Calculated properties

r²SCAN+rVV10 run on BaPdSb2 (space group Cmcm) finished: unit cell volume (Z = 4) = 447.8 Å³